Formula; Space group; System; Method; Remark; Result
WMoSe4; C2/m; nanosheet, 3L; r2SCAN+D3(BJ); -; cleavage energy 0.5 J/m2
AlBNAs; R3m; biaxially strained by +1.6% in the (10-10) plane; PBEsol+D3; -; volume 13 Å³/atom
Mg26FeO27; Fm-3m; -; DFT (r2SCAN); the magnetic order is undecided; net moment 0.1 μB/atom
CsAgZnS2; Cmme; -; r2SCAN+rVV10; -; energy of formation -0.9 eV/atom
Sb2S3 (antimony trisulfide); C2/m; nanosheet, 1 monolayer; PBE+D3(BJ); -; cleavage energy 0.3 J/m2
Co6H; C2/m; -; DFT (r2SCAN); -; "density 8.74 g/cm³; states at Fermi level 0.631 per eV per atom"
Mg2ZnN2; I4/mmm; -; DFT (r2SCAN); -; "density 3.97 g/cm³; cohesive energy 3.50 eV/atom"
Ni3SiH; Pm-3m; -; DFT (r2SCAN); -; "shear modulus 81 GPa; Young's modulus 218 GPa"
Hf2ZrS2Se4; Cm; sheet, 1 layer; r2SCAN+D3(BJ); -; cleavage energy 0.3 J/m2
Sr2Ir3Pt; R-3m; -; DFT (r2SCAN); -; volume 19 Å³/atom
NdMgZn2; Fm-3m; -; DFT (PBE); -; bulk modulus 57 GPa
GdCBr; C2/m; -; r2SCAN+rVV10; -; volume 22 Å³/atom